DFT results

When LuCuSn (P63mc) is calculated with DFT (PBE), the volume of the unit cell is 127.1 Å³ and the number of atoms in the cell is 6.
When IrBiS (Pca21) is calculated with PET-OMAD-S (machine-learned potential), the volume of the unit cell is 231.4 Å³, the number of atoms in the cell is 12 and the volume per atom is 19.28 Å³.
We ran r2SCAN meta-GGA on Hg4STe3 (P3m1) and found that its volume of the unit cell is 265.6 Å³ and its number of formula units Z is 1.
We ran DFT (PBEsol) on NbMoGa10 (R-3) and found that its volume of the unit cell (hexagonal axes) is 572.1 Å³, its number of atoms in the cell is 36 and its volume per atom is 15.89 Å³.
When Ti2CoNiGe2 (Pmc21) is calculated with r2SCAN+rVV10, the volume of the unit cell is 162.2 Å³ and the number of atoms in the cell is 12.
We ran r2SCAN meta-GGA on HfZrWC (P-6m2) and found that its volume of the unit cell is 130.9 Å³ and its number of formula units Z is 2.
When Mg3ZnCd2Te6 (Cm) is calculated with WC, the volume of the unit cell (24 atoms) is 795.9 Å³.
We ran HSE06 hybrid DFT on LiBO2 (lithium metaborate) (P21/c) and found that its volume of the unit cell (16 atoms) is 152.5 Å³.
We ran optPBE-vdW on Mg3ZnS4 (R-3m) and found that its volume of the unit cell (hexagonal axes) is 423.8 Å³ and its number of formula units Z is 3.
We ran r2SCAN meta-GGA on YPd2Be3 (Cmmm) and found that its volume of the unit cell (12 atoms) is 163.7 Å³.
When HgBa2CoO4 (P4/mmm) is calculated with DFT (PBEsol), the volume of the unit cell (8 atoms) is 140.1 Å³.
We ran r2SCAN meta-GGA on Ag3Au8Al2 (P2/m) and found that its volume of the unit cell (13 atoms) is 239.7 Å³.
When Zr6NiGa2 (P-62m) is calculated with r2SCAN meta-GGA, the volume of the unit cell (9 atoms) is 179.5 Å³.
When Al8P3As5 (Pm) is calculated with PET-OMat-S (machine-learned potential), the volume of the unit cell is 360.0 Å³ and the number of formula units Z is 1.
When Ni3US4 (Pm-3n) is calculated with r2SCAN meta-GGA, the volume of the unit cell (Z = 2) is 257.6 Å³ and the volume per atom is 16.10 Å³.
We ran PBE+D3(BJ) on Al2B4N5P (P3m1) and found that its volume of the unit cell (Z = 1) is 123.7 Å³.